DFT results

r2SCAN gives Cu2Mg3S4 (copper magnesium sulfide) (R-3m) a density ρ of 3.70 g/cm3, a decomposition energy (negative if stable) of 36 meV atom⁻¹ and a cohesive energy (E_coh) of 3.90 eV per atom.
PBE predicts that NaHF2 (I4/m) has a density ρ of 1.42 g/cm3, a decomposition energy (negative if stable) of 41 meV atom⁻¹ and a cohesive energy (E_coh) of 3.63 eV per atom. In the lab, NaHF2 (R-3m) shows a density of 2.14 g/cm³.
PBEsol predicts that ZrHfC2 (zirconium hafnium carbide) (P4/mmm) has a density ρ of 9.778 g/cm3, an avg. NN distance r_NN of 2.319 Å, a lattice parameter a of 3.280 Å, a lattice constant c of 4.637 Å and an average distance from the Hf site to its 6 nearest neighbors of 2.319 Å.
r²SCAN+rVV10 predicts that BaTaO2(OH)3 (P1) has a density ρ of 6.18 g/cm3, a decomposition energy (negative if stable) of 26 meV atom⁻¹ and a cohesive energy (E_coh) of 5.49 eV per atom.
r²SCAN+rVV10 gives TlHgAu(CN)3 (C2/m) a density ρ of 6.65 g/cm3 and a cohesive energy (E_coh) of 4.58 eV per atom.
r2SCAN gives Rh2MnGe (I4/mmm) a density ρ of 10.02 g/cm3, a decomposition energy (negative if stable) of 32 meV atom⁻¹, a cohesive energy (E_coh) of 5.05 eV per atom and a D(E_F) of 0.34 per eV per atom.
r2SCAN predicts that Hf5Sn3H8 (hafnium tin hydride) (P4/mmm) has a density ρ of 10.10 g/cm3, a decomposition energy (negative if stable) of 30 meV atom⁻¹, a cohesive energy (E_coh) of 4.19 eV per atom and a D(E_F) of 0.18 per eV per atom.
r²SCAN+U gives Co2AlO4 (cobalt aluminum oxide) (Imma) a density ρ of 5.23 g/cm3 and a decomposition energy (negative if stable) of -3 meV atom⁻¹.
PBEsol gives the Ti-Ta-Cu compound TiTaCu2 (Pmmm) a density ρ of 10.49 g/cm3, an avg. NN distance r_NN of 2.673 Å, a lattice parameter a of 2.737 Å, a unit-cell edge length b of 3.822 Å, a lattice constant c of 5.386 Å and an average distance from the Cu site to its 12 nearest neighbors of 2.711 Å.
r2SCAN predicts that Ag3AsO4 (P-43n) has a density ρ of 6.63 g/cm3. Measurements on it find a density of 6.657 g/cm³.
r2SCAN gives the Ti-Tc compound TiTc3 (R-3m) a density ρ of 9.75 g/cm3, a cohesive energy (E_coh) of 6.12 eV per atom and a D(E_F) of 0.942 per eV per atom.
r²SCAN+D4 predicts that Ge5Te2 (P-4m2) has a density ρ of 5.36 g/cm3 and a D(E_F) of 0.10 per eV per atom.